Calculated properties

r2SCAN meta-GGA gives Pb4YSr (I-4m2, #119) a conventional cell volume of 400.5 Å³ and a number of formula units Z of 2.
r2SCAN meta-GGA gives TiGaLiGeO6 (Cm, #8) a cell volume (Z = 2) of 195.6 Å³ and a volume per atom of 9.780 Å³.